DFT results

AuPd3Sb6Te2 (R-3) was studied in r2SCAN, where its energy above hull equals 46 meV/atom, its cohesive energy equals 3.21 eV/atom, its states at Fermi level equals 0.46 per eV per atom, its unenhanced Sommerfeld coefficient equals 13.1 mJ/(mol K²), its density equals 8.65 g/cm³ and its formation energy with spin-orbit coupling equals -0.254 eV/atom.

GaSb2Ti5 (I4/mcm) was studied in r2SCAN, where its energy above hull equals 0.0 meV/atom, its cohesive energy equals 4.54 eV/atom, its states at Fermi level equals 0.65 per eV per atom, its unenhanced Sommerfeld coefficient equals 12.32 mJ/(mol K²), its density equals 6.51 g/cm³ and its formation energy with spin-orbit coupling equals -0.616 eV/atom.

As4S3Y8 (C2/m) was studied in r2SCAN, where its energy above hull equals 27 meV/atom, its cohesive energy equals 5.44 eV/atom, its states at Fermi level equals 0.45 per eV per atom, its unenhanced Sommerfeld coefficient equals 15.9 mJ/(mol K²) and its density equals 5.05 g/cm³.

Mo5Ta6Zn (Immm) was studied in r2SCAN, where its energy above hull equals 44 meV/atom, its cohesive energy equals 6.59 eV/atom, its states at Fermi level equals 0.63 per eV per atom, its unenhanced Sommerfeld coefficient equals 18.0 mJ/(mol K²), its density equals 13.62 g/cm³ and its formation energy with spin-orbit coupling equals -0.154 eV/atom.

MgCuZn2Se4 (I-42m) (-1% uniaxial strain along [100]) was studied in PBEsol+DMFT, where its electronic heat capacity coefficient γ equals 10.024 mJ/(mol K²).

Cu4La4O4SSe3 (P4mm) was studied in r2SCAN, where its isochoric heat capacity (50 K) equals 131 J/(mol K), its isochoric heat capacity (100 K) equals 242 J/(mol K), its isochoric heat capacity (200 K) equals 333 J/(mol K), its isochoric heat capacity (298 K) equals 365 J/(mol K), its isochoric heat capacity (600 K) equals 389 J/(mol K) and its isochoric heat capacity (1000 K) equals 395 J/(mol K).

Within r2SCAN, Cu3Pt (Pmmm) is found to have a lowest optical phonon at the zone centre (negative if imaginary) of 100.0 cm⁻¹, a mean linear thermal expansion coefficient at 300 K of 12.38 10⁻⁶/K, a mean Grüneisen parameter at 300 K of 2.166, a heat capacity at constant pressure at 300 K of 98.04 J/(mol K) and an entropy at 298.15 K of 138.24 J/(mol K).

Ag2AlBa8 (Cm) was studied in r2SCAN, where its energy above hull equals 84 meV/atom, its cohesive energy equals 2.39 eV/atom, its states at Fermi level equals 0.90 per eV per atom, its unenhanced Sommerfeld coefficient equals 23.4 mJ/(mol K²) and its density equals 4.02 g/cm³.

Within r2SCAN, MnPt2Rh (Cmmm) is found to have an energy above hull of 12 meV/atom, a cohesive energy of 5.45 eV/atom, a states at Fermi level of 0.68 per eV per atom, an unenhanced Sommerfeld coefficient of 6.40 mJ/(mol K²), a density of 15.61 g/cm³ and a formation energy with spin-orbit coupling of -0.425 eV/atom.

AuNa2O2Rb (Pnnm) was studied in r2SCAN, where its vibrational entropy (50 K) equals 30.6 J/(mol K), its vibrational entropy (100 K) equals 75.6 J/(mol K), its vibrational entropy (200 K) equals 147.6 J/(mol K), its vibrational entropy (298 K) equals 198.6 J/(mol K), its vibrational entropy (600 K) equals 296.4 J/(mol K) and its vibrational entropy (1000 K) equals 371.4 J/(mol K).

Within r2SCAN, FeMn2Ru (I4/mmm) is found to have an energy above hull of 76 meV/atom, a cohesive energy of 4.38 eV/atom, a states at Fermi level of 0.81 per eV per atom, an unenhanced Sommerfeld coefficient of 7.64 mJ/(mol K²) and a density of 8.50 g/cm³.

Within r2SCAN, Cu5Na8O10 (Cm) is found to have a vibrational entropy (50 K) of 39 J/(mol K), a vibrational entropy (100 K) of 140 J/(mol K), a vibrational entropy (200 K) of 356 J/(mol K), a vibrational entropy (298 K) of 531 J/(mol K), a vibrational entropy (600 K) of 890 J/(mol K) and a vibrational entropy (1000 K) of 1175 J/(mol K).

Within r2SCAN, AgIn2Mg8 (P4/mmm) is found to have an energy above hull of 47 meV/atom, a cohesive energy of 2.02 eV/atom, a states at Fermi level of 0.33 per eV per atom, an unenhanced Sommerfeld coefficient of 8.6 mJ/(mol K²) and a density of 3.59 g/cm³.

yttrium dodecaboride (YB12) (Fm-3m) was studied in r2SCAN, where its energy above hull equals 0.0 meV/atom, its cohesive energy equals 6.30 eV/atom, its states at Fermi level equals 0.07 per eV per atom, its unenhanced Sommerfeld coefficient equals 2.2 mJ/(mol K²) and its density equals 3.46 g/cm³. Experimentally, it has a density of 3.444 g/cm³ (UB12 type).

Within r2SCAN, AlCuZr (P-62m) is found to have an energy above hull of 0.0 meV/atom, a cohesive energy of 4.87 eV/atom, a states at Fermi level of 0.36 per eV per atom, an unenhanced Sommerfeld coefficient of 2.55 mJ/(mol K²) and a density of 6.10 g/cm³.

L12 Pt3Sc (Pm-3m) was studied in a learned potential, harmonic, on a structure that the potential relaxed and DFT didn't, where its ratio of the lowest phonon gap's upper edge to its lower (1 if there is no gap) by a learned potential equals 1.21, its zero-point energy by a learned potential equals 28.9 meV per atom and its vibrational entropy at 298 K by a learned potential equals 139.6 J/(mol K).